Formula	Symmetry	Functional	Result
Ga2Se2S	Cm, monoclinic	PET-MAD-S 1.6 (machine-learned potential)	Hill shear modulus 15.97 GPa; VRH Young's modulus 39.01 GPa; maximum zone-centre phonon frequency ω_max of the modelled cell 368.5 1/cm; Ga2S3–Ga2Se3 mixing energy (Cm endmembers as reference) 8.792 meV atom⁻¹; ν_VRH 0.221; longitudinal sound speed in the polycrystalline material 3.273 km s⁻¹
Ca2AuCu	Fm-3m, cubic	SevenNet-l3i5 (machine-learned potential)	Hill shear modulus 19.46 GPa; VRH Young's modulus 51.07 GPa; elastic constant C11 67.74 GPa; elastic constant C12 34.13 GPa; elastic constant C44 21.46 GPa; ν_VRH 0.312